crystal & symmetry & theory & remark & result \\
\hline
MnZnSn & P4/nmm & SevenNet-0 (machine-learned potential) & not the ground state & conventional cell volume 108.9 Å³; number of atoms in the cell 6 \\
V$_{3}$BiSb & R$\bar{3}$m & PET-OMat-S (machine-learned potential) & - & unit cell volume (hexagonal axes) 552.8 Å³; number of formula units Z 6 \\
Zn$_{2}$AlO$_{4}$ & I4/mmm & DFT (PBEsol) & - & unit cell volume 139.4 Å³; number of formula units Z 2 \\
Na$_{2}$ZnPb & Cmcm & r2SCAN+rVV10 & - & volume of the conventional unit cell (Z = 4) 423.4 Å³ \\
Na$_{2}$LaInSe$_{4}$ & P2/m & r2SCAN-L & - & cell volume 209.7 Å³; number of atoms in the cell 8; volume per atom 26.21 Å³ \\
Sr$_{2}$CaSe$_{3}$ & P$\bar{3}$m1 & PET-OMAD-S (machine-learned potential) & - & conventional cell volume (Z = 1) 169.3 Å³ \\
Ca$_{2}$ScBiO$_{6}$ & Fm$\bar{3}$m & SevenNet-0 (machine-learned potential) & - & unit cell volume 565.0 Å³; number of formula units Z 4 \\
2H-GaP & - & DFT (r2SCAN) & - & conventional cell volume (4 atoms) 80.91 Å³ \\
Bi2Te2S & R-3m & CHGNet 0.3.0+D3(BJ) (machine-learned potential) & - & volume of the conventional unit cell (hexagonal axes, 15 atoms) 456.6 Å³ \\
Pb$_{3}$SeTe$_{2}$ & Immm & PET-OMAD-S (machine-learned potential) & - & cell volume V 381.6 Å³; number of atoms in the cell 12 \\
TiIrRhSn & I$\bar{4}$m2 & DFT (r2SCAN) & - & unit cell volume (Z = 2) 124.9 Å³ \\
Pd7Ag2Hg3Te4 & P2/m & r2SCAN+rVV10 & - & unit cell volume 309.3 Å³; number of formula units Z 1 \\
Sr3Mn4Al4 & I-43m & DFT (PBE) & - & volume of the conventional unit cell (Z = 2) 495.7 Å³ \\
ZnCdTe$_{2}$ & Pmn2$_{1}$ & DFT (r2SCAN) & - & unit cell volume 257.4 Å³; number of formula units Z 2 \\
Ba$_{2}$Sr$_{3}$Ca$_{4}$ & C2/m & DFT (PBEsol) & - & volume of the unit cell 867.5 Å³; number of formula units Z 2; volume per atom 48.20 Å³ \\
CsNbWO6 & Cc & DFT (r2SCAN) & - & unit-cell volume 567.4 Å³; number of formula units Z 4 \\